{"formula": "La3CS2", "sg": "Fddd, no. 70", "xc": "r2SCAN", "remark": "the crystal is unstable", "energy given off on taking up solid Al [eV per Al atom]": 1.08}